Calculated properties

## ScFeC$_2$ (space group P4/nmm, tetragonal)
r²SCAN results
conventional cell volume: 82.96 Å³
number of atoms in the cell: 8

## InS (space group Pnnm, orthorhombic)
GGA-PBEsol results
remark: doubtful: it relaxed to a cell whose proportions differ from the given one's by over 8%
conventional cell volume (8 atoms): 183.6 Å³

## InSnS$_3$ (space group C2/m, monoclinic)
rev-vdW-DF2 results
conventional cell volume: 496.3 Å³
number of atoms in the cell: 20

## epsilon-Ti$_2$N (space group P4$_2$/mnm, tetragonal)
r2SCAN+rVV10 results
conventional cell volume (Z = 2): 73.20 Å³
volume per atom: 12.20 Å³

## CrMnSb (space group P42/mmc)
r²SCAN results
conventional cell volume: 130.2 Å³
number of formula units Z: 2

## LaTaSi (space group P4/nmm, tetragonal)
mBEEF results
conventional cell volume: 135.1 Å³
number of atoms in the cell: 6
volume per atom: 22.51 Å³

## InP (space group P4/mmm, tetragonal)
GGA-PBEsol results
conventional cell volume (2 atoms): 41.98 Å³

## Y$_2$SnTe$_4$ (space group R$\bar{3}$m, rhombohedral)
r2SCAN+rVV10 results
conventional cell volume (hexagonal axes, 21 atoms): 714.8 Å³

## hexagonal GaN
BLYP results
conventional cell volume: 48.56 Å³
number of atoms in the cell: 4

## LiCa$_3$Ag$_2$Pb$_3$ (space group P$\bar{6}$m2, hexagonal)
r²SCAN results
conventional cell volume: 232.2 Å³
number of formula units Z: 1

## YAlIn$_2$N$_4$ (space group Cmmm, orthorhombic)
PW91 results
conventional cell volume: 200.0 Å³
number of formula units Z: 2

## MoIrAl$_3$ (space group P$\bar{3}$m1, trigonal)
r²SCAN results
conventional cell volume (Z = 16): 1225 Å³

## Zr$_3$ZnGa$_3$ (space group C2/m, monoclinic)
r²SCAN results
conventional cell volume (28 atoms): 513.2 Å³
volume per atom: 18.33 Å³

## chalcopyrite CdGeAs$_2$
GGA-PBEsol results
conventional cell volume (16 atoms): 399.8 Å³

## GaAl$_4$B$_3$P$_8$ (space group Cm, monoclinic)
r²SCAN results
conventional cell volume (32 atoms): 544.3 Å³
volume per atom: 17.01 Å³

## AlNb$_3$ (space group Immm, orthorhombic)
MACE-MPA-0 (machine-learned potential) results
conventional cell volume: 141.4 Å³
number of atoms in the cell: 8
volume per atom: 17.67 Å³